Calculated properties

With DFT (r2SCAN), we obtain for V2Mo2O7 (P-1, #2) a conventional cell volume (22 atoms) of 230.3 Å³.

Calculations on ZnHg4STe4 (Imm2, #44) with optPBE-vdW yield a conventional cell volume (20 atoms) of 672.2 Å³.

With MACE-MPA-0+D3(BJ) (machine-learned potential), we obtain for In7As2Sb5 (R3m) a conventional cell volume (hexagonal axes) of 1386 Å³, a number of formula units Z of 3 and a volume per atom of 32.99 Å³.

Calculations on Hf3MnN (Cmcm, #63) with DFT (r2SCAN) yield a conventional cell volume of 328.8 Å³, a number of formula units Z of 4 and a volume per atom of 16.44 Å³.

Calculations on K6ZnS4 (P63mc) with DFT-PBE yield a conventional cell volume of 652.1 Å³ and a number of formula units Z of 2.

With DFT (r2SCAN), we obtain for KLi3O2 (Pn-3m, #224) a conventional cell volume of 155.2 Å³ and a number of formula units Z of 2.

With MACE-MPA-0 (machine-learned potential), we obtain for Y3ScGe8 (C222, #21) a conventional cell volume (Z = 2) of 514.7 Å³.

With DFT-PBEsol, we obtain for Cr8IrC7 (P-6m2, #187) a conventional cell volume of 138.2 Å³ and a number of atoms in the cell of 16.

Calculations on Ge5Si3 (P3m1) with GFN1-xTB (tight binding) yield a conventional cell volume of 373.5 Å³ and a number of formula units Z of 2.

Calculations on PdPt2Co3O6 (C2/m, #12) with PET-OMat-S (machine-learned potential) yield a conventional cell volume (Z = 2) of 251.7 Å³.

Calculations on K2HfCl2I4 (C2/m, #12) with DFT-PBEsol yield a conventional cell volume (18 atoms) of 645.3 Å³ and a volume per atom of 35.85 Å³.

Calculations on TiSnSi2O8 (P3m1, #156) with SevenNet-l3i5 (machine-learned potential) yield a conventional cell volume of 261.8 Å³ and a number of atoms in the cell of 12.

Calculations on CsSc16Te20 (P2/m, #10) with r²SCAN+rVV10 yield a conventional cell volume of 1083 Å³ and a number of formula units Z of 1.

With Stillinger-Weber (force field), we obtain for Cd4SeS2Te (Cm, #8) a conventional cell volume of 442.6 Å³ and a number of atoms in the cell of 16.

Calculations on AgNCO (R3m, #160) with OFR2 yield a conventional cell volume (hexagonal axes) of 174.7 Å³ and a number of atoms in the cell of 12.

With PET-OMat-S (machine-learned potential), we obtain for YPt5 (P6/mmm, #191) a conventional cell volume of 110.3 Å³ and a number of atoms in the cell of 6.